With HSE06+SOC, we obtain for mobile electrons in Al2MgSi2 [P-3m1] a 300 K Seebeck coefficient when doped to 1e+18 carriers per cubic centimeter of -18 μV K⁻¹, a 300 K Seebeck coefficient when doped to 1e+19 carriers per cubic centimeter of -18 μV K⁻¹, a 300 K Seebeck coefficient when doped to 1e+20 carriers per cubic centimeter of -22 μV K⁻¹ and a 300 K Seebeck coefficient when doped to 1e+21 carriers per cubic centimeter of -34 μV K⁻¹. Calculations on a neutral O vacancy (site 1 of 3) in SrIrZnO5 [C2/c] (32-atom cell, from the pure elements) with LDA (remark: doubtful: it includes the strain energy of another functional's geometry) yield an E_f of 3.05 eV.